Simulation summary

With DFT (r2SCAN), we obtain for HfNbP (Pnma, orthorhombic) an optical dielectric constant (real part, 633 nm) of 4.7 and an ε″(633 nm) of 25. Calculations on chlorine on the oxygen site in SrHg₂O₂Cl₂ (P2₁/c, monoclinic) (on the 4e position, fractional coordinates 0.33, 0.08, 1.0) with r²SCAN with HSE06 band edges yield a trap level Et − Ev (-1/+1) of 2.37 eV and a trap depth Ec − Et (-1/+1) of 0.71 eV. Calculations on a neutral nitrogen vacancy in zincblende cobalt mononitride (nitrogen-rich environment) with DFT (r2SCAN) yield an unrelaxed formation energy E_f of 1.15 eV and a ΔM_net of 0.3 Bohr magnetons. With r²SCAN+rVV10, we obtain for a Ni(111) coating on CaF₂(111) (remark: this method failed a lab check: a work of adhesion's change between two substrates) a work of separation W_sep of 0.530 J/m2, an adhesion energy Wad (capped at twice the metal's surface energy) of 0.532 J/m2 and a Young–Dupré contact angle of 142 degrees. Calculations on Mn₅Ge (Cmmm, orthorhombic) with DFT (r2SCAN) yield an elastic constant C44 of 84.7 GPa, an elastic constant C55 of 71.5 GPa and an elastic constant C66 of 82.5 GPa. With DFT (r2SCAN), we obtain for a neutral calcium vacancy in CaMg₃(CO₃)₄ (R32, rhombohedral) (calcium-rich environment) an unrelaxed formation energy E_f of 11.05 eV and a ΔM_net of 2 Bohr magnetons. Calculations on Fe₂AuAl (I4/mmm, tetragonal) with DFT (r2SCAN) yield a magnetic moment of 1.35 Bohr magnetons per atom. With DFT (LDA), we obtain for SnGeS₂ (P4/mmm, tetragonal) an arithmetic mean of the Voigt and Reuss shear moduli of 38.49 GPa, an E_Hill of 97.43 GPa, a single-crystal elastic constant C11 of 117.6 GPa, a single-crystal elastic constant C12 of 75.10 GPa, a single-crystal elastic constant C13 of 14.41 GPa and a single-crystal elastic constant C33 of 180.8 GPa.